When V2SnSb in Pmma (2 + 2 superlattice) is calculated with r²SCAN, the average distance from Sb to its 6 nearest neighbors is 2.749 Å.